formula, symmetry, system, functional, result
ordered NaIn0.5Ga0.5S2, I-4, -, r2SCAN, electron band mass 0.31 mₑ
GeSiO4, P3121, -, r2SCAN, centre of the most intense infrared absorption band 976 cm^-1; intensity of the strongest IR band 1826 km/mol; combined IR intensity of all vibrational modes 4308 km/mol; highest infrared-active longitudinal optical mode frequency 1127 cm^-1
Co3La6Mg, Cmc21, -, r2SCAN, occupation n_5d per La atom 2.4; centre of gravity of the occupied La 5d states with respect to the Fermi energy -1.58 eV; occupation n_4f per La atom 0.2; centre of gravity of the occupied La 4f states with respect to the Fermi energy -1.29 eV; occupation n_3d per Co atom 7.9; centre of gravity of the occupied Co 3d states with respect to the Fermi energy -1.55 eV
Ca2Ge2Rh5Sc, P4/mbm, -, r2SCAN, occupation n_4p per Ge atom 2.9; centre of gravity of the occupied Ge 4p states with respect to the Fermi energy -4.01 eV
Sr2BiV3O11, P-1, -, r2SCAN, formation energy from the elements -2.71 eV atom⁻¹
Ag2FeSc6, Amm2, +0.8% isotropic strain within the (010) plane, PBEsol, calculated bandgap 0.00 eV
HfO2 (100) (Pca21)/CdS (11-20) (P63mc) junction, -, -, r²SCAN+rVV10, work of separation 0.51 J/m²; d_min (film–substrate) 2.27 Å; interface dipole -0.52 eV
InLa3O6, Cmc21, "H_i center, at the allowed chemical potentials that minimize its formation energy", r²SCAN with HSE06 band edges, defect formation energy with EF halfway between the VBM and CBM 0.22 eV